Computed values

monoclinic Ti2AgAl5 intermetallic (P2, #3); r2SCAN; cell volume: 130.0 Å³; number of formula units Z: 1
cubic rhodium silicide Rh2Si (Fm-3m, #225); r2SCAN; cell volume: 172.9 Å³; number of formula units Z: 4; volume per atom: 14.41 Å³
monoclinic potassium lanthanum lutetium sulfide K2LaLuS4 (C2/m, #12); MACE-MPA-0 (machine-learned potential); cell volume (Z = 2): 435.6 Å³
SrScCuTe3 (Cmcm); r2SCAN+rVV10; cell volume (Z = 4): 659.9 Å³
hexagonal thallium copper oxide TlCuO2 (P6_3/mmc, #194); TM; cell volume: 122.9 Å³; number of atoms in the cell: 8
orthorhombic ordered Ba0.5Sr1.5NiH4 (Amm2, #38); r2SCAN; cell volume (28 atoms): 421.5 Å³
rhombohedral ZnSnB2O6 (R-3, #148); r2SCAN+rVV10; cell volume (hexagonal axes): 286.5 Å³; number of formula units Z: 3
cubic tricopper nitride; HSE06; cell volume: 55.66 Å³; number of formula units Z: 1
tetragonal ScTaAu8 intermetallic (P4/m, #83); r2SCAN; cell volume (10 atoms): 174.6 Å³
orthorhombic RbNaCd2Bi2 intermetallic (Amm2, #38); r2SCAN; cell volume: 413.9 Å³; number of formula units Z: 2
orthorhombic AlOCl (aluminum chloride oxide) (Pmmn, #59); PBE; cell volume (6 atoms): 103.5 Å³; volume per atom: 17.25 Å³
orthorhombic MgBaSiSe4 (Ama2, #40); r2SCAN+rVV10; cell volume: 805.0 Å³; number of atoms in the cell: 28